1. MgCdS2 [P1]: r2SCAN number of electrons in occupied 4d states per Cd atom 10, VBM-referenced center of mass of the occupied Cd 4d partial DOS -7.37 eV, number of electrons in occupied 3p states per S atom 5.3, VBM-referenced center of mass of the occupied S 3p partial DOS -1.73 eV
2. Fe₉Sc₂Y [R-3m, No. 166]: r2SCAN with spin–orbit coupling orbital moment per Sc atom (M ∥ c) -0.003 μB, orbital moment per Sc atom (M ∥ a) -0.002 μB